DFT results

YMnInTe3 (P21/m) was studied in r²SCAN+rVV10, where its hull distance equals 33 meV atom⁻¹, its crystal binding energy relative to isolated atoms equals 3.93 eV per atom, its theoretical density equals 5.39 g/cm³ and its formation energy E_f calculated with spin–orbit coupling (SOC) equals -0.921 eV per atom. Within r2SCAN meta-GGA, stannite-type copper manganese tin sulfide is found to have a shear modulus μ of 25.6 GPa, a Young's modulus of 68.8 GPa, a Poisson's ratio ν of 0.34, a theoretical density of 4.38 g/cm³, a bulk modulus of 72.4 GPa and an A_U of 0.97. As measured, it has a density of 4.32 g/cm³ (tetragonal, X-ray density). KBa2Nb3O10 (P4/mmm) was studied in r2SCAN meta-GGA, where its Ba quadrupolar coupling magnitude equals 16.3 MHz and its Ba NQR frequency ν_NQR (highest line) equals 8.15 MHz. Within r²SCAN shifted to the HSE06 gap, PbCdOS (P63mc) is found to have an ordinary-ray index of refraction at a wavelength of 589 nm of 2.79 and an index of refraction along c at a wavelength of 589 nm of 2.67. Within r²SCAN+rVV10, Pnma SrZrO3(010) on Pm-3m CsPbCl3(100) is found to have a W_sep of 1.12 J/m^2, a minimum distance across the interface d_min of 2.43 angstrom and an interface dipole potential of -0.674 eV. Within HSE06 hybrid DFT, tin(II) monofluorophosphate (P21/c) is found to have a calculated direct gap E_g^dir of 4.45 eV, a calculated E_g^SOC of 4.43 eV and a calculated lowest direct energy gap with spin–orbit effects of 4.43 eV. a cubic SrTiO3(110)/cubic CsHgF3(110) junction was studied in r²SCAN+rVV10, where its W_sep equals 1.43 J/m^2, its minimum distance across the interface d_min equals 1.99 angstrom and its interface dipole potential equals 0.71 eV. ScHfZnIn (P4mm) was studied in r2SCAN meta-GGA, where its interband imaginary permittivity ε″ at 3 eV equals 14 and its interband imaginary permittivity ε″ at 5 eV equals 9.8. AgAlSi2O6 (C2/c) was studied in r2SCAN meta-GGA, where its mean atomic volume equals 13 Å^3/atom. NaAsSe2 (R3m) was studied in GGA-PBEsol, where its directionally averaged hole effective mass (harmonic mean) equals 0.674 m_e, its polycrystalline shear modulus in the Voigt-Reuss-Hill approximation equals 23.00 GPa, its polycrystalline Young's modulus (Hill) equals 58.93 GPa, its c11 equals 88.62 GPa and its c12 equals 28.31 GPa. Within r²SCAN + SOC, electron transport in CsNa3P4O12·4H2O (Imm2) is found to have a Seebeck coefficient at 600 K and a carrier concentration of 1e+18 cm⁻³ of -504 μV/K, a Seebeck coefficient at 600 K and a carrier concentration of 1e+19 cm⁻³ of -308 μV/K and a Seebeck coefficient at 600 K and a carrier concentration of 1e+20 cm⁻³ of -131 μV/K. ZrSi2Ge3 (P3m1) was studied in r2SCAN meta-GGA (remark: doubtful: the gap is so narrow that the bands may be crossed or inverted), where its calculated lowest direct band-gap energy E_dir equals 0.131 eV. LaPdGaN (P4/nmm) was studied in r2SCAN meta-GGA, where its 11 component of the elastic stiffness tensor in Voigt notation equals 154 GPa, its 12 component of the elastic stiffness tensor in Voigt notation equals 102 GPa, its 13 component of the elastic stiffness tensor in Voigt notation equals 93.2 GPa, its 33 component of the elastic stiffness tensor in Voigt notation equals 225 GPa, its 44 component of the elastic stiffness tensor in Voigt notation equals 58.7 GPa and its 66 component of the elastic stiffness tensor in Voigt notation equals 71.4 GPa. Within r2SCAN meta-GGA, BiNb6S8 (P-3) is found to have a calculated bandgap energy of 0.0 eV. Ge2SiS6 (Ibam) was studied in r2SCAN meta-GGA, where its electron DOS effective mass equals 1.7 m_e, its electron effective density of states (Nc) at room temperature equals 5.7e+19 cm^-3, its energy distance from the lowest conduction band to the next equals 0.13 eV, its effective mass of holes equals 1.6 m_e, its hole density-of-states effective mass equals 2.0 m_e and its valence-band effective DOS at room temperature equals 6.9e+19 cm^-3. Within GGA-PBEsol, ordered KAuSe0.25S0.75 (Pm) is found to have a polycrystalline shear modulus in the Voigt-Reuss-Hill approximation of 4.77 GPa, a polycrystalline Young's modulus (Hill) of 12.73 GPa, a maximum zone-centre vibrational frequency of the computational cell of 339.1 cm-1, an enthalpy of mixing ΔH_mix from the Pnma end members KAuS and KAuSe of 0.910 meV atom⁻¹, a Poisson's ratio ν_H in the Hill approximation of 0.334 and an aggregate compressional wave velocity V_P of 1.962 km s⁻¹. Within r2SCAN meta-GGA, Ca2AgFeO3Se (P4/nmm) is found to have an effective mass of conduction electrons within the a–b plane of 8.1 m_e. Within vdW-DF-cx, Y3Ru2Al9 (Immm) is found to have a density of electronic states g(E) within roughly 0.4 eV on either side of the Fermi level of 0.414 states/eV per atom. Within evGW0@r²SCAN, NaRhSe2 (R-3m) is found to have a calculated lowest direct band-gap energy E_dir of 1.487 eV. lanthanum (Fm-3m) was studied in r²SCAN+rVV10, where its largest atom-resolved magnetic moment equals 0.14 μ_B, its saturation magnetization equals 0.00 T, its absolute DOS spin polarization at E_F equals 14 % and its lowest energy among non-FM spin configurations, referenced to FM equals 6 meV per magnetic atom. Within r2SCAN meta-GGA, Y5TaN6 (C2/m) is found to have a first-neighbor distance r(Ta–N) of 2.22 angstrom and a first-neighbor distance r(Y–N) of 2.38 angstrom. Within r²SCAN+rVV10, the 99Ru Mössbauer parameters of KNaRuCl6 (P-31c) is found to have a ruthenium isomer shift referenced to metallic ruthenium of -0.38 mm/s, a quadrupolar coupling constant at the Ru nucleus of 1.66 mm/s, an electric field gradient V_zz at Ru of 21.5 ×10²¹ V/m² and a η_Q(Ru) of 0.05. amorphous Hf-La-Zr-O-N (cation ratio Hf:La:Zr = 62:25:13, N/(N+O) = 0.31) was studied in r²SCAN+rVV10 (remark: a learned potential made the glass), where its glass-limit thermal conductivity at room temperature from Cahill's formula equals 0.83 W/(m K), its high-temperature amorphous limit of thermal conductivity (Cahill–Pohl) equals 0.92 W/(m K), its longitudinal wave velocity equals 4.77 km s⁻¹ and its shear wave velocity equals 2.42 km s⁻¹. Within r²SCAN+rVV10, chalcopyrite-type zinc tin antimonide (110) (outermost layer Sb, subsurface ZnSn) is found to have an unoccupied surface-state depth (E_c − E_ss) of 0.14 eV and a mean of the two principal surface stresses (tension positive) of 0.5 N/m. LiEuAs2O7 (P1) was studied in r2SCAN meta-GGA, where its mean atomic volume equals 14 Å^3/atom. Within r2SCAN meta-GGA, ruthenium ditelluride (Pa-3) is found to have a shear modulus μ of 85.3 GPa, a Young's modulus of 207 GPa, a Poisson's ratio ν of 0.21, a theoretical density of 8.85 g/cm³, a bulk modulus of 120 GPa and an A_U of 0.19. Experimentally, RuTe2 (Pa-3) has a density of 9.066 g/cm³ (pyrite). Within r²SCAN+D3(BJ), CH4N2Se (P-421m) (ε_biax = +1% in the (001) plane) is found to have a mean atomic volume of 14 Å^3/atom. Within r2SCAN meta-GGA, orthorhombic copper zinc silicon selenide is found to have a Cu root mean square displacement (1D RMSD) at 0 K of 0.053 angstrom, a Zn root mean square displacement (1D RMSD) at 0 K of 0.049 angstrom, a Si root mean square displacement (1D RMSD) at 0 K of 0.048 angstrom and a Se root mean square displacement (1D RMSD) at 0 K of 0.042 angstrom. β-hafnium nitride iodide was studied in HSE06 + SOC, where its 900 K intrinsic carrier concentration equals 3.5e+16 cm^-3. Within r²SCAN+U, La2CoGeO6 (P21/c) (evaluated at temperature T = 600 K) is found to have a lattice thermal conductivity κ_L in the a direction of 2.7 W/(m K), a lattice thermal conductivity κ_l in the b direction of 2.2 W/(m K) and a c-axis lattice thermal conductivity of 2.4 W/(m K). MnO(SeO4) (C2/c) (evaluated at temperature T = 600 K) was studied in r²SCAN+U, where its κ_L along a in a single 100 nm grain equals 2.6 W/(m K), its grain-interior phonon thermal conductivity parallel to b at 100 nm grain size equals 2.8 W/(m K) and its κ_L ∥ c (within one 100 nm grain) equals 4.5 W/(m K). ordered Li0.5Na0.5Ta0.5Nb0.5Se3 (Amm2) (superlattice with a 2 + 2 repeat) was studied in AM05, where its electron effective mass m* equals 0.90 m_e.